Calculated properties

Formula	Symmetry	System	lab value	Method	Remark	Result
LiO2RbZn	C2/m	-	-	DFT (PBEsol)	-	Debye characteristic temperature from elastic data 357.2 K
Ca3Er2N6Pu	C2/m	-	-	DFT (r2SCAN)	-	effective electron mass in the b direction 4.4 mₑ; electron effective mass along a direction 4° from the reciprocal axis c* 5.6 mₑ; electron effective mass at 4° from the a axis 10 mₑ
LaPt2Sr7(110) surface	C2/m	-	-	DFT (r2SCAN)	-	work function Φ 2.50 eV
F4NO3RbTe	P-1	-	-	hybrid DFT (HSE06)	-	calculated minimum vertical gap between the valence and conduction bands 5.66 eV; calculated band gap including spin-orbit coupling 5.61 eV; density ρ 3.32 g/cm³; decomposition energy (negative if stable) -22 meV/atom
AgAlO2	I-42d	-	AgAlO2 (orthorhombic β, Pna21): band gap = 2.95 eV	hybrid DFT (HSE06)	-	calculated electronic band gap 2.32 eV
Bi2MgO4	C2/m	O self-interstitial (O_i)	-	r2SCAN with HSE06 band edges	-	ε(3+/4+) − Ev 0.46 eV; Ec − ε(3+/4+) 2.76 eV; ε(2+/3+) − Ev 0.51 eV; Ec − ε(2+/3+) 2.72 eV; ε(0/2+) − Ev 1.02 eV; Ec − ε(0/2+) 2.21 eV
BiMg14Sb	P-6m2	-	-	DFT (r2SCAN)	-	formation enthalpy -0.05 eV/atom
Ca3NaO6Rh	R-3c	-	-	DFT (r2SCAN)	-	VB1–VB2 splitting in the spin channel of the VBM 0.00 eV
Ca2O3Zn	Cmc21	-	-	DFT (r2SCAN)	-	high-frequency dielectric constant 3.41; lattice contribution to the static dielectric constant 6.12; refractive index n 1.85; linear birefringence 0.019; below-bandgap Fresnel reflectance 0.088; electronic dipole polarizability 9.35 Å³ per formula unit
LaY5In3	P63/mcm	-	-	DFT (r2SCAN)	-	Y–In nearest-neighbor distance 3.09 Å; nearest-neighbour spacing d(La–La) 3.41 Å; nearest-neighbour spacing d(Y–Y) 3.41 Å
NiAl	P63/mmc	-	-	hybrid DFT (HSE06)	without LO-TO splitting	highest-frequency Γ mode without LO–TO splitting 309 cm-1
BBr2H2N	Cmc21	-	-	r2SCAN+rVV10	-	atomic volume 16.5 Å^3/atom
Cl12Mn5Sr	C2/m	-	-	r2SCAN+U+rVV10	-	TC 14 K; mean-field ordering temperature 24 K; θCW 19 K; total magnon bandwidth W_mag 4.0 meV
Zn2Ta2VO8	C2/c	-	-	r2SCAN+U shifted to the HSE06 gap	-	index of refraction at 589 nm for light polarized 33° from the c-axis 2.28; index of refraction for b-polarized light (589 nm) 2.31; refractive index at 589 nm for light polarized at 34° to a 2.33
Hf10In6N	P-31m	-	-	PET-OMat-S (machine-learned potential)	without LO-TO splitting	highest-frequency Γ mode without LO–TO splitting 369 cm-1
CsMnSn2Cl8	P-1	-	-	r2SCAN+U+rVV10	-	atomic volume 29.0 Å^3/atom
AgLa2Si	P21/m	neutral La antisite on the Ag site (La_Ag), 32-atom cell, from the pure elements	-	SevenNet-0 (machine-learned potential)	-	energy of formation 0.84 eV
CuNi4Se8(001) surface	F-43m	14.8 Å film	-	DFT (r2SCAN)	-	work function Φ 5.37 eV
Cd2Te3Zn	Cc	-	-	HSE06 + SOC	-	S (undoped, 900 K) -520 uV/K
Zr3Ni6Zn2	Im-3m	-	-	DFT (r2SCAN)	-	ε2 at 0.5 eV excluding the intraband (Drude) term 114; ε2 at 0.75 eV excluding the intraband (Drude) term 72; ε2 at 1 eV excluding the intraband (Drude) term 48; ε2 at 1.25 eV excluding the intraband (Drude) term 39; ε2 at 1.5 eV excluding the intraband (Drude) term 38; ε2 at 2 eV excluding the intraband (Drude) term 30
C6H6ClNO2	P21/m	-	-	r2SCAN+rVV10	-	vibrational free energy at 50 K 200 meV/atom; vibrational free energy at 100 K 198 meV/atom; vibrational free energy at 200 K 191 meV/atom; vibrational free energy at 298 K 181 meV/atom; vibrational free energy at 600 K 128 meV/atom; vibrational free energy at 1000 K 21 meV/atom
θ-Al2O3	C2/m	-	Al2O3 (R-3c): linear thermal expansion coefficient = 9 10⁻⁶/K (Saphikon fibre)	DFT (r2SCAN)	-	fully quasi-harmonic mean linear thermal expansivity at T = 300 K computed with r2SCAN 4.6 10⁻⁶/K; absolute ratio of negative- to positive-Grüneisen mode contributions to thermal expansion at 300 K, calculated with r²SCAN 1 %
BaPtAl2	R-3m	-	-	DFT (r2SCAN)	-	worst-axis resistivity scaling figure of merit ρ0 × λ 35.4 ×10⁻¹⁶ Ω m²; degree of transport spin polarisation 6 %
FeRu6Sb	P4/mmm	on the lattice of FeNi6Sb	-	DFT (PBEsol)	-	mean distance to the closest neighbouring atom 2.475 Å; average Ru-site bond length (12 nearest neighbors) 2.538 Å